First-principles data

- Cs2NaErCl6 (space group Fm-3m): r2SCAN+rVV10 shifted to the HSE06 gap threshold energy for direct absorption of 10 per micrometer 7.05 eV, direct absorption coefficient at 589 nm 0.00 per μm, ideal solar cell efficiency for a 0.5 μm thick absorber with direct absorption only 0.0 %
- Cs3IrH6 (space group Fm-3m): r2SCAN shifted to the HSE06 gap threshold energy for direct absorption of 10 per micrometer 4.99 eV, direct absorption coefficient at 589 nm 0.00 per μm, ideal solar cell efficiency for a 0.5 μm thick absorber with direct absorption only 0.0 %
- Ba2AlNbO6 (space group Fm-3m): r2SCAN shifted to the HSE06 gap threshold energy for direct absorption of 10 per micrometer 4.95 eV, direct absorption coefficient at 589 nm 0.00 per μm, ideal solar cell efficiency for a 0.5 μm thick absorber with direct absorption only 0.0 %
- Rb4SrU3O12 (space group Im-3m): r2SCAN shifted to the HSE06 gap threshold energy for direct absorption of 10 per micrometer 4.26 eV, direct absorption coefficient at 589 nm 0.00 per μm, ideal solar cell efficiency for a 0.5 μm thick absorber with direct absorption only 0.0 %
- RbBaF6 (space group Pm-3): r2SCAN shifted to the HSE06 gap threshold energy for direct absorption of 10 per micrometer 4.87 eV, direct absorption coefficient at 589 nm 0.00 per μm, ideal solar cell efficiency for a 0.5 μm thick absorber with direct absorption only 0.0 %
- CsTlF3 (space group Fm-3m): r2SCAN shifted to the HSE06 gap threshold energy for direct absorption of 10 per micrometer 3.90 eV, direct absorption coefficient at 589 nm 0.00 per μm, ideal solar cell efficiency for a 0.5 μm thick absorber with direct absorption only 0.1 %
- C18H10O4 (space group P-1): r2SCAN+rVV10 shifted to the HSE06 gap threshold energy for direct absorption of 10 per micrometer 2.16 eV, direct absorption coefficient at 589 nm 0.00 per μm, ideal solar cell efficiency for a 0.5 μm thick absorber with direct absorption only 17.5 %
- Sr2ScTaO6 (space group Fm-3m): r2SCAN shifted to the HSE06 gap threshold energy for direct absorption of 10 per micrometer 5.54 eV, direct absorption coefficient at 589 nm 0.00 per μm, ideal solar cell efficiency for a 0.5 μm thick absorber with direct absorption only 0.0 %
- Rb2SrPbF6 (space group Fm-3m): r2SCAN shifted to the HSE06 gap with spin–orbit coupling threshold energy for direct absorption of 10 per micrometer 5.62 eV, direct absorption coefficient at 589 nm 0.00 per μm, ideal solar cell efficiency for a 0.5 μm thick absorber with direct absorption only 0.0 %
- Ra2SrTeO6 (space group Fm-3m): r2SCAN shifted to the HSE06 gap threshold energy for direct absorption of 10 per micrometer 6.29 eV, direct absorption coefficient at 589 nm 0.00 per μm, ideal solar cell efficiency for a 0.5 μm thick absorber with direct absorption only 0.0 %
- cubic KCdF3 (space group Pm-3m): r2SCAN shifted to the HSE06 gap threshold energy for direct absorption of 10 per micrometer 7.34 eV, direct absorption coefficient at 589 nm 0.00 per μm, ideal solar cell efficiency for a 0.5 μm thick absorber with direct absorption only 0.0 %
- BaSr2IrO5 (space group Immm): r2SCAN shifted to the HSE06 gap threshold energy for direct absorption of 10 per micrometer 1.44 eV, ideal solar cell efficiency for a 0.5 μm thick absorber with direct absorption only 27.0 %
- LuGaF6 (space group Fm-3m): r2SCAN shifted to the HSE06 gap threshold energy for direct absorption of 10 per micrometer 10.24 eV, direct absorption coefficient at 589 nm 0.00 per μm, ideal solar cell efficiency for a 0.5 μm thick absorber with direct absorption only 0.0 %
- Cs2NaCmBr6 (space group Fm-3m): r2SCAN+rVV10 shifted to the HSE06 gap threshold energy for direct absorption of 10 per micrometer 6.33 eV, direct absorption coefficient at 589 nm 0.00 per μm, ideal solar cell efficiency for a 0.5 μm thick absorber with direct absorption only 0.0 %
- Mg3VO4 (space group Pm-3m): r2SCAN+U shifted to the HSE06 gap threshold energy for direct absorption of 10 per micrometer 5.07 eV, direct absorption coefficient at 589 nm 0.00 per μm, ideal solar cell efficiency for a 0.5 μm thick absorber with direct absorption only 0.1 %
- Tl6MgCl8 (space group Fm-3m): r2SCAN+rVV10 shifted to the HSE06 gap threshold energy for direct absorption of 10 per micrometer 4.14 eV, direct absorption coefficient at 589 nm 0.00 per μm, ideal solar cell efficiency for a 0.5 μm thick absorber with direct absorption only 1.5 %